PaAuSi (P-6m2) was studied in DFT-r2SCAN, where its net moment equals 0.00 μB/formula unit.